Calculated properties

[MACE-MPA-0 (machine-learned potential)] HfRu₂B₂ (I4/mmm, no. 139): cell volume V = 119.8 Å³, number of formula units Z = 2
[LDA] Ti4PdAg (Cmmm): cell volume V (12 atoms) = 187.2 Å³
[r2SCAN] SrPdIn₂Ga₂ (Cmc2₁, no. 36): cell volume V = 537.5 Å³, number of formula units Z = 4
[PBEsol] YNi₄Ge (Cmmm, no. 65): cell volume V = 162.4 Å³, number of atoms in the cell = 12, volume per atom = 13.54 Å³
[PBEsol] Li2ZnGeS4 (Fmm2): cell volume V (Z = 4) = 620.6 Å³
[r2SCAN] AgSbSe (Pnma, no. 62): cell volume V (Z = 4) = 354.4 Å³
[r²SCAN+rVV10] K2FeVS4 (Fddd): cell volume V = 1562 Å³, number of atoms in the cell = 64, volume per atom = 24.41 Å³
[PBEsol] ZrTa₂C₃ (Cmcm, no. 63): cell volume V (24 atoms) = 275.5 Å³, volume per atom = 11.48 Å³
[PBEsol] RhAu₄ (I4/m, no. 87): cell volume V (Z = 2) = 162.8 Å³, volume per atom = 16.28 Å³
[r2SCAN] CuSc₂InN (P4/mmm, no. 123): cell volume V = 80.27 Å³, number of formula units Z = 1
[r2SCAN] Li₆Mo₂O₉ (R3̄m, no. 166): cell volume V (hexagonal axes) = 677.3 Å³, number of formula units Z = 3
[rev-vdW-DF2] alpha-SnSe: cell volume V (8 atoms) = 218.9 Å³